r2SCAN meta-GGA run on LaAcO2Te in I4mm finished: magnetic moment per formula unit = 0.00 μB
r2SCAN meta-GGA run on Os1 Ta1 Ti4 in C2/m (remark: the magnetic order is undecided) finished: net moment = 0.00 μB/formula unit
r2SCAN meta-GGA run on Al1 Ba1 Ca1 O6 Ru1 in F-43m (remark: not the ground state) finished: total magnetic moment = 3.0 μB per formula unit
DFT (PBEsol) run on Co1 W1 in P-6m2 finished: magnetic moment per formula unit = 0.37 μB
PBEsol+SOC run on B2 Ba2 Co1 O6 in R-3m (remark: another spin order may be lower) finished: magnetic moment = 3.00 μB/formula unit
r2SCAN meta-GGA run on La1 Si2 Y1 in Cmcm (remark: the magnetic order is undecided) finished: total spin moment = 0.34 μB/formula unit
r2SCAN+rVV10 run on CsMgTl11 in C2/m finished: magnetic moment = 0.00 μB/formula unit
r2SCAN meta-GGA run on C1 Co1 Cu1 Sc2 in P4/mmm finished: total spin moment = 0.00 μB per formula unit
r2SCAN+rVV10 run on Ag2 Ca1 O6 Sr3 in Cm (remark: the magnetic order is undecided) finished: magnetic moment = 0.00 μB per formula unit
r2SCAN meta-GGA run on As2 Ba1 Ni1 in Pmma finished: net magnetic moment = 0.00 μB/formula unit
r2SCAN meta-GGA run on Ca1 Li1 O4 V1 in P1 finished: total magnetic moment = 0.00 μB per formula unit
BEEF-vdW run on Co1 Ir1 Zr2 in R-3m finished: total magnetic moment = 0.00 μB per formula unit
r2SCAN meta-GGA run on In2 Pb2 S5 in Cmcm finished: net moment per formula unit = 0.00 μB
r2SCAN meta-GGA run on Ba2YCu3O8 in P4/mmm finished: net moment per formula unit = 0.00 μB
r2SCAN+rVV10 run on F1 O27 S4 Tc1 Te7 in P1 (remark: the magnetic order is undecided) finished: total spin moment = 4.0 μB per formula unit
r2SCAN+rVV10 run on Be1 Rb1 Sb1 in P63/mmc finished: magnetic moment = 0.00 μB per formula unit
PBEsol+SOC run on Co3NiAl4 in P3m1 (remark: another spin order may be lower) finished: total spin moment = 3.81 μB per formula unit
r2SCAN+rVV10 run on C22H20CoN6O10 in P-1 finished: total spin moment = 3.00 μB per formula unit
r2SCAN+rVV10 run on C6H6O8N4 in P21/c finished: magnetic moment = 0.00 μB/formula unit
r2SCAN+U run on Ba2 Fe1 O6 U1 in I4/mmm finished: total spin moment = 0.00 μB per formula unit
r2SCAN meta-GGA run on Co1 Pd1 Zr4 in P4/mcc finished: net moment = 0.00 μB/formula unit
r2SCAN+rVV10 run on Ni3InSnSe2 in R-3m finished: net moment = 0.00 μB/formula unit
r2SCAN+rVV10 run on Na4LiPa3Se8 in R-3m finished: total magnetic moment per formula unit = 4.0 μB
r2SCAN meta-GGA run on Cu1 F6 Pb1 in P3 (remark: another spin order may be lower) finished: net magnetic moment = 1.28 μB per formula unit
r2SCAN meta-GGA run on MnFeGa in I4mm finished: magnetic moment = 6.0 μB per formula unit
LDA (VWN) run on Co5 Cu1 Ni2 in P3m1 (remark: another spin order may be lower) finished: net magnetic moment = 9.08 μB per formula unit
r2SCAN meta-GGA run on Mn9 Nb2 Ta1 in R-3m finished: total magnetic moment = 0.00 μB per formula unit
r2SCAN meta-GGA run on Ca3 Co1 O8 Si2 in C2/c (remark: another spin order may be lower) finished: magnetic moment = 3.00 μB/formula unit
optB88-vdW run on Ba1 Bi1 K1 in Pnma finished: total magnetic moment per formula unit = 0.00 μB
r2SCAN+rVV10 run on Ga1 O2 Tl1 in R32 finished: total spin moment = 0.00 μB/formula unit
DFT-LDA run on Fe1 Ge2 Mn1 Y1 in I-4m2 (remark: other calculations of this phase find no net moment) finished: total spin moment per formula unit = 2.75 μB
DFT (PBEsol) run on F6 Pd1 Ru1 in P-3 (remark: another spin order may be lower) finished: magnetic moment = 0.62 μB/formula unit